Computed values

the junction between Si₁₋ₓSnₓ (x = 0.03125) and Si₁₋ₓGeₓ (x = 0.125), coherently strained to (001)-oriented Si was studied in HSE06+SOC, where its conduction band step from Si₀.₉₆₈₇₅Sn₀.₀₃₁₂₅ to Si₀.₈₇₅Ge₀.₁₂₅ equals 0.044 eV, its valence band step from Si₀.₈₇₅Ge₀.₁₂₅ to Si₀.₉₆₈₇₅Sn₀.₀₃₁₂₅ equals 0.007 eV, its theoretical band gap Eg of Si₀.₉₆₈₇₅Sn₀.₀₃₁₂₅ equals 0.971 eV and its theoretical band gap Eg of Si₀.₈₇₅Ge₀.₁₂₅ equals 1.022 eV.